* InAlO3 (R32, rhombohedral): GGA-PBEsol cell volume (hexagonal axes) 322.6 Å³, number of atoms in the cell 30